crystal; symmetry; case; method; result; experimental value
Co4Au2Si7; No. 12; -; DFT (r2SCAN); calculated Eg (with SOC) 0.00 eV; -
YbMn2; No. 40; -; DFT (r2SCAN); calculated Eg (with SOC) 0.00 eV; -
YbSe4Cl6; No. 2; -; r2SCAN+rVV10; calculated Eg (with SOC) 0.00 eV; -
Y8PtTe4S3; R-3m; -; hybrid DFT (HSE06); calculated Eg (with SOC) 0.00 eV; -
MgPt7Sb2; I4/mmm; -; DFT (r2SCAN); calculated Eg (with SOC) 0.00 eV; -
Ti4WBi2; No. 140; -; DFT (r2SCAN); calculated Eg (with SOC) 0.00 eV; -
TiNbAu; P4/nmm; -; DFT (r2SCAN); calculated Eg (with SOC) 0.00 eV; -
Au8AlGe2; Immm; -; DFT (r2SCAN); calculated Eg (with SOC) 0.00 eV; -
HgSnS; No. 63; -; hybrid DFT (HSE06); calculated Eg (with SOC) 0.00 eV; -
BaAu2Al2; No. 139; -; DFT (r2SCAN); calculated Eg (with SOC) 0.00 eV; -
MnGe2Te4; No. 166; -; r2SCAN+rVV10; calculated Eg (with SOC) 0.00 eV; -
K4BiIn3O8; No. 166; -; hybrid DFT (HSE06); calculated Eg (with SOC) 2.61 eV; -
ScxY1−xAlO3 (x = 0.875); No. 62; random alloy; hybrid DFT (HSE06); "calculated Eg (with SOC) 6.56 eV; calculated minimum direct energy gap 6.79 eV; calculated bandgap bowing coefficient b 1.30 eV"; -
Mg5Cd7Sn12As24; No. 5; -; r2SCANh; "calculated Eg (with SOC) 0.80 eV; theoretical density 5.14 g/cm3; signed distance to the hull of all other phases (positive above) 0 meV/atom"; -
Pa5NpN6; No. 12; -; DFT (r2SCAN); calculated Eg (with SOC) 0.00 eV; -
WMo2Te2Se2S2; No. 156; -; r2SCAN+rVV10; calculated Eg (with SOC) 0.00 eV; -
Pd2AuSb; No. 123; -; hybrid DFT (HSE06); calculated Eg (with SOC) 0.00 eV; -
BaTiO3; No. 99; -; r2SCAN+rVV10; calculated Eg (with SOC) 2.20 eV; BaTiO3 (tetragonal, P4mm): band gap 3.3 eV
La2Pt8Sb; No. 38; -; DFT (r2SCAN); calculated Eg (with SOC) 0.00 eV; -
GaxIn1−xSb (x = 0.889); No. 216; random alloy; hybrid DFT (HSE06); "calculated Eg (with SOC) 0.55 eV; calculated bandgap bowing coefficient b 0.52 eV"; -
Nb14ZnSn; No. 123; -; DFT (r2SCAN); calculated Eg (with SOC) 0.00 eV; -
RbKZn2BiAs; No. 156; -; hybrid DFT (HSE06); calculated Eg (with SOC) 0.00 eV; -
Sr2BiO4; No. 55; -; hybrid DFT (HSE06); calculated Eg (with SOC) 0.00 eV; -